Simulation summary

At the r2SCAN+rVV10 level, GaIn₂As₃ in No. 119 (for T = 600 K) shows a heat-carrier mean free path (median) of 110 nm, a median group velocity of heat-carrying phonons of 2.2 km s⁻¹ and a median lifetime of the phonons responsible for heat conduction of 48 ps.
According to DFT-r2SCAN, HgBaO₂ in No. 166 (for T = 300 K) has a heat-carrier mean free path (median) of 65 nm, a median group velocity of heat-carrying phonons of 1.8 km s⁻¹ and a median lifetime of the phonons responsible for heat conduction of 36 ps.
According to DFT-r2SCAN, Bi₂Si₃O₉ in No. 176 (for T = 300 K) has a heat-carrier mean free path (median) of 54 nm, a median group velocity of heat-carrying phonons of 2.4 km s⁻¹ and a median lifetime of the phonons responsible for heat conduction of 18 ps.
At the r2SCAN+U level, Ni₂CaO₄ in No. 13 (for T = 600 K) shows a heat-carrier mean free path (median) of 16 nm, a median group velocity of heat-carrying phonons of 4.1 km s⁻¹ and a median lifetime of the phonons responsible for heat conduction of 3.6 ps.
According to r2SCAN+rVV10, SnSeS in C2/m (at 600 K) has a heat-carrier mean free path (median) of 25 nm, a median group velocity of heat-carrying phonons of 2.6 km s⁻¹ and a median lifetime of the phonons responsible for heat conduction of 8.9 ps.
At the DFT-r2SCAN level, Ta₂Bi₄O₁₁ in No. 2 (for T = 300 K) shows a heat-carrier mean free path (median) of 9.1 nm, a median group velocity of heat-carrying phonons of 1.7 km s⁻¹ and a median lifetime of the phonons responsible for heat conduction of 5.3 ps.
At the DFT-r2SCAN level, MgSr₃GeN₄ in No. 52 (for T = 600 K) shows a heat-carrier mean free path (median) of 16 nm, a median group velocity of heat-carrying phonons of 2.7 km s⁻¹ and a median lifetime of the phonons responsible for heat conduction of 5.6 ps.
At the DFT-r2SCAN level, Ru₂CaO₆ in No. 162 (for T = 300 K) shows a heat-carrier mean free path (median) of 23 nm, a median group velocity of heat-carrying phonons of 2.8 km s⁻¹ and a median lifetime of the phonons responsible for heat conduction of 8.4 ps.
According to r2SCAN+rVV10, defect chalcopyrite cadmium gallium telluride (for T = 600 K) has a heat-carrier mean free path (median) of 38 nm, a median group velocity of heat-carrying phonons of 1.6 km s⁻¹ and a median lifetime of the phonons responsible for heat conduction of 22 ps.
At the DFT-r2SCAN level, Bi₂LaO₄I in No. 123 (for T = 300 K) shows a heat-carrier mean free path (median) of 16 nm, a median group velocity of heat-carrying phonons of 1.9 km s⁻¹ and a median lifetime of the phonons responsible for heat conduction of 9.8 ps.
According to DFT-r2SCAN, PtFeZr₂Sb₂ in No. 122 (for T = 600 K) has a heat-carrier mean free path (median) of 27 nm, a median group velocity of heat-carrying phonons of 2.5 km s⁻¹ and a median lifetime of the phonons responsible for heat conduction of 10 ps.
At the r2SCAN+U level, MgFeVP₄O₁₄ in No. 1 (for T = 600 K) shows a heat-carrier mean free path (median) of 13 nm, a median group velocity of heat-carrying phonons of 3.5 km s⁻¹ and a median lifetime of the phonons responsible for heat conduction of 3.0 ps.
At the DFT-r2SCAN level, KAgO in I4/mmm (at 300 K) shows a heat-carrier mean free path (median) of 25 nm, a median group velocity of heat-carrying phonons of 1.5 km s⁻¹ and a median lifetime of the phonons responsible for heat conduction of 14 ps.
At the DFT-r2SCAN level, ZrMgN₂ in No. 62 (for T = 300 K) shows a heat-carrier mean free path (median) of 140 nm, a median group velocity of heat-carrying phonons of 4.1 km s⁻¹ and a median lifetime of the phonons responsible for heat conduction of 25 ps.
According to r2SCAN+rVV10, ZnCaSrSbAs in No. 36 (for T = 300 K) has a heat-carrier mean free path (median) of 27 nm, a median group velocity of heat-carrying phonons of 2.2 km s⁻¹ and a median lifetime of the phonons responsible for heat conduction of 11 ps.
At the DFT-r2SCAN level, SrLaGaO4 in I4mm (at 300 K) shows a heat-carrier mean free path (median) of 34 nm, a median group velocity of heat-carrying phonons of 3.4 km s⁻¹ and a median lifetime of the phonons responsible for heat conduction of 10 ps.
According to DFT-r2SCAN, Cr₈ZnCu₃Se₁₆ in No. 160 (for T = 300 K) has a heat-carrier mean free path (median) of 98 nm, a median group velocity of heat-carrying phonons of 2.3 km s⁻¹ and a median lifetime of the phonons responsible for heat conduction of 33 ps.
According to DFT-r2SCAN, CuLa₃O₆ in No. 10 (for T = 600 K) has a heat-carrier mean free path (median) of 13 nm, a median group velocity of heat-carrying phonons of 2.9 km s⁻¹ and a median lifetime of the phonons responsible for heat conduction of 4.3 ps.
At the r2SCAN+rVV10 level, BaS3 in P-421m (at 600 K) shows a heat-carrier mean free path (median) of 16 nm, a median group velocity of heat-carrying phonons of 2.5 km s⁻¹ and a median lifetime of the phonons responsible for heat conduction of 5.2 ps.
According to DFT-r2SCAN, ordoñezite (zinc antimonate) (for T = 300 K) has a heat-carrier mean free path (median) of 67 nm, a median group velocity of heat-carrying phonons of 3.7 km s⁻¹ and a median lifetime of the phonons responsible for heat conduction of 16 ps.
According to DFT-r2SCAN, olivine-type ZnTm₂S₄ (for T = 300 K) has a heat-carrier mean free path (median) of 130 nm, a median group velocity of heat-carrying phonons of 2.2 km s⁻¹ and a median lifetime of the phonons responsible for heat conduction of 54 ps.
At the DFT-r2SCAN level, CsNdO2 in P63/mmc (at 300 K) shows a heat-carrier mean free path (median) of 17 nm, a median group velocity of heat-carrying phonons of 2.4 km s⁻¹ and a median lifetime of the phonons responsible for heat conduction of 8.2 ps.
At the r2SCAN+U+rVV10 level, TiBr₂ (titanium dibromide) in No. 164 (for T = 300 K) shows a heat-carrier mean free path (median) of 26 nm, a median group velocity of heat-carrying phonons of 1.8 km s⁻¹ and a median lifetime of the phonons responsible for heat conduction of 12 ps.
At the r2SCAN+U level, NiCu₂O₄ in No. 15 (for T = 300 K) shows a heat-carrier mean free path (median) of 46 nm, a median group velocity of heat-carrying phonons of 3.7 km s⁻¹ and a median lifetime of the phonons responsible for heat conduction of 11 ps.
At the DFT-r2SCAN level, IrCdSr₃O₆ in No. 167 (for T = 600 K) shows a heat-carrier mean free path (median) of 10 nm, a median group velocity of heat-carrying phonons of 2.5 km s⁻¹ and a median lifetime of the phonons responsible for heat conduction of 3.7 ps.
At the DFT-r2SCAN level, KSi (potassium silicide) in No. 142 (for T = 300 K) shows a heat-carrier mean free path (median) of 9.8 nm, a median group velocity of heat-carrying phonons of 2.2 km s⁻¹ and a median lifetime of the phonons responsible for heat conduction of 4.0 ps.
According to DFT-r2SCAN, AgGaGeS₄ (AGGS) in No. 82 (for T = 600 K) has a heat-carrier mean free path (median) of 21 nm, a median group velocity of heat-carrying phonons of 2.0 km s⁻¹ and a median lifetime of the phonons responsible for heat conduction of 8.9 ps.
At the r2SCAN+U+rVV10 level, MoCl₃ (molybdenum trichloride) in No. 163 (for T = 600 K) shows a heat-carrier mean free path (median) of 9.8 nm, a median group velocity of heat-carrying phonons of 2.0 km s⁻¹ and a median lifetime of the phonons responsible for heat conduction of 4.2 ps.
According to DFT-r2SCAN, CaGeF in R-3m (at 600 K) has a heat-carrier mean free path (median) of 9.4 nm, a median group velocity of heat-carrying phonons of 2.8 km s⁻¹ and a median lifetime of the phonons responsible for heat conduction of 3.0 ps.
According to r2SCAN+rVV10, ordered W₀.₅Mo₀.₅TeSe in No. 156 (for T = 300 K) has a heat-carrier mean free path (median) of 120 nm, a median group velocity of heat-carrying phonons of 2.3 km s⁻¹ and a median lifetime of the phonons responsible for heat conduction of 42 ps.
At the r2SCAN+rVV10 level, Sn₂S₃ (tin sesquisulfide) in No. 11 (for T = 300 K) shows a heat-carrier mean free path (median) of 23 nm, a median group velocity of heat-carrying phonons of 2.0 km s⁻¹ and a median lifetime of the phonons responsible for heat conduction of 12 ps.
According to r2SCAN+rVV10, MnMg₄Se₅ in No. 82 (for T = 300 K) has a heat-carrier mean free path (median) of 180 nm, a median group velocity of heat-carrying phonons of 2.5 km s⁻¹ and a median lifetime of the phonons responsible for heat conduction of 69 ps.